Simulation summary

ScInAl2N4 in C2/m / DFT (PBEsol) / unit cell volume 161.1 Å³ / number of formula units Z 2
Ca4LaO5 in I4/m / DFT (r2SCAN) / unit cell volume 290.8 Å³ / number of formula units Z 2 / volume per atom 14.54 Å³
Ba2Ag2Te3 in C2/m / r²SCAN+rVV10 / unit cell volume (Z = 4) 925.1 Å³
HfSiC2 in P-4m2 / AM05 / unit cell volume (4 atoms) 52.09 Å³
SrCaSn in Pnma / DFT (r2SCAN) / unit cell volume 419.8 Å³ / number of atoms in the cell 12
LaPdGa2 in Cmmm / DFT (PBE) / unit cell volume (Z = 4) 348.0 Å³
CuCdAlTe3 in Cm / PET-OMat-S (machine-learned potential) / unit cell volume 366.3 Å³ / number of atoms in the cell 12 / volume per atom 30.53 Å³
Pt2CuAl in I-4m2 / DFT (PBEsol) / unit cell volume 110.9 Å³ / number of formula units Z 2 / volume per atom 13.86 Å³
CdInAsS in R3m / MACE-MPA-0 (machine-learned potential) / unit cell volume (hexagonal axes) 337.1 Å³ / number of formula units Z 3
FeB-type TiSi in Pnma / BEEF-vdW / unit cell volume (Z = 4) 118.5 Å³
Ti3W2Rh in P4/mmm / SG4 / unit cell volume 90.93 Å³ / number of atoms in the cell 6
Mn3FeZn2Al2 in Fmmm / DFT (r2SCAN) / unit cell volume (Z = 4) 426.3 Å³ / volume per atom 13.32 Å³
L12 AgPt3 in Pm-3m / DFT (PBEsol) / unit cell volume (Z = 1) 61.21 Å³
YSnSbO6 in P42nm / hybrid DFT (HSE06) / unit cell volume 228.6 Å³ / number of formula units Z 2
Tl3Pu2O7 in Cmmm / r²SCAN+rVV10 / unit cell volume (Z = 2) 401.8 Å³ / volume per atom 16.74 Å³
Nd2BeO4 in Pna21 / DFT (r2SCAN) / unit cell volume 677.0 Å³ / number of atoms in the cell 56
TlGdSe2 in R-3m / r²SCAN+rVV10 / unit cell volume (hexagonal axes, 12 atoms) 349.0 Å³
Ag2MgZrO4 in P2/m / DFT (r2SCAN) / unit cell volume (Z = 1) 109.5 Å³
Al3BP2As2 in Pmm2 / PET-OMAD-S (machine-learned potential) / unit cell volume (8 atoms) 153.3 Å³ / volume per atom 19.17 Å³
wurtzite CdTe in P63mc / DFT (PBEsol) / unit cell volume 137.5 Å³ / number of formula units Z 2
ordered In0.2Al0.8As0.2Sb0.8 in R3m / DFT (PBEsol) / unit cell volume (hexagonal axes, 30 atoms) 866.6 Å³
magnesium tin nitride in I41/amd / DFT (r2SCAN) / unit cell volume 178.6 Å³ / number of formula units Z 4
Zn2C in P63/mmc / optB88-vdW / unit cell volume 86.22 Å³ / number of formula units Z 2
VMoC in P3m1 / DFT (r2SCAN) / unit cell volume 35.01 Å³ / number of formula units Z 1 / volume per atom 11.67 Å³